DFT results

Formula	Space group	System	Theory	Result
PtZrLuLi	F-43m	-	r²SCAN	density 10.09 g/cm³; cohesive energy 4.91 eV/atom; states at Fermi level 0.37 per eV per atom
SnLaCaH	P4/nmm	-	r²SCAN	density 5.01 g/cm³; energy above competing phases 86 meV/atom; cohesive energy 3.64 eV/atom; states at Fermi level 0.06 per eV per atom
AgCuGeTe3	Cc	-	r²SCAN+rVV10	density 6.10 g/cm³; energy above competing phases 15 meV/atom; cohesive energy 3.21 eV/atom
MnZn4O2N3	P1	-	r²SCAN+rVV10	density 5.73 g/cm³; energy above competing phases 54 meV/atom; cohesive energy 3.80 eV/atom
AuFe2F3	Imm2	-	r²SCAN+U	density 7.02 g/cm³; energy above competing phases 256 meV/atom
TaTiFeO6	P-421m	-	GGA-PBE	density 6.34 g/cm³; cohesive energy 6.56 eV/atom
BiTlF4	Pmc21	-	optB86b-vdW	density 8.04 g/cm³; energy above competing phases 42 meV/atom
AlZnSc	Cmcm	-	r²SCAN	density 4.42 g/cm³; cohesive energy 3.50 eV/atom; states at Fermi level 0.64 per eV per atom
Hf2Li2As3	R-3m	-	r²SCAN	density 7.60 g/cm³; cohesive energy 4.52 eV/atom; states at Fermi level 0.22 per eV per atom
Al5MoB2C2	P-6m2	non-spin-polarized	r²SCAN	density 3.75 g/cm³; cohesive energy 5.16 eV/atom; states at Fermi level 0.22 per eV per atom
Ni7Lu2	R-3m	-	GGA-PBE	density 10.16 g/cm³; energy above competing phases -4 meV/atom; cohesive energy 5.03 eV/atom; states at Fermi level 0.96 per eV per atom
AgCsH2	P4/mmm	-	r²SCAN	density 4.16 g/cm³; energy above competing phases 28 meV/atom; cohesive energy 2.16 eV/atom